Calculated properties

* CsK2AuO2 (space group Pnnm), temperature: 300: Boltzmann equation in PET-MAD, on a structure that the potential relaxed and DFT didn't share of the lattice thermal conductivity that is tunnelling between modes at 300 K by the Boltzmann equation in a learned potential 24 %, share of the heat-carrying phonons' scattering that is by four-phonon collisions at 300 K by the Boltzmann equation in a learned potential 14 %, free path beyond which half of the heat is carried at 300 K by the Boltzmann equation in a learned potential 3.6 nm
* In2 O9 Si3 Zr1 (space group P63/m): DFT-r2SCAN electron effective mass 1.08 m_e
* Mo3 S6 Se2 Ta1 (space group P3m1), (0001) biaxial strain, ε = -3%: PBE+D3(BJ) volume 17.3 Å³/atom
* AlB2-type magnesium diboride, pressure: 5 GPa: DFT-PBEsol resistivity times mean free path, ρλ (in the basal plane) 8.137 10⁻¹⁶ Ω m², resistivity times mean free path, ρλ (along c) 10.18 10⁻¹⁶ Ω m²
* Mn3 Ru1 (space group Cmcm): DFT-r2SCAN shear modulus 59 GPa, Young's modulus 152 GPa
* Sr2NbMoO6 (space group P21/c): DFT-HSE06 formation energy -2.74 eV/atom
* zinc-doped CuScO2 with a dopant concentration of 10^17.6 cm⁻³, grown at 1100 °C with anion and copper shares of 1 and 1 respectively: VASP (PBEsol with hybrid band edges) acceptor level 0.256 eV
* K1 Sb1 Sn1 (space group P63mc): DFT-PBEsol shear modulus (Hill average) 13.41 GPa, Young's modulus (Hill average) 33.70 GPa, elastic constant C11 45.17 GPa, elastic constant C12 15.61 GPa, elastic constant C13 14.43 GPa
* Al1 B1 N1 P1 (space group P3m1), (0001) biaxial strain, ε = +1.6%: DFT-PBE volume 12.0 Å³/atom
* W2S3Se (space group P21/m), sheet, 1 layer: PBE+D3(BJ) cleavage energy 0.55 J/m2
* Ra2ScNbO6 (space group Cmm2): DFT-HSE06 theoretical band gap 3.77 eV
* Hg1 Rb1 Sc1 Se3 (space group Cmcm): an optimally tuned hybrid with spin-orbit coupling theoretical band gap 2.46 eV